tetragonal CuUAs₂ in P4/nmm was studied in r2SCAN meta-GGA, where its formation energy from the elements equals -0.7 eV/atom. rhombohedral AlAgMo₃Ti₃ in R3 was studied in r2SCAN+D3(BJ), where its formation energy from the elements equals -0.1 eV/atom.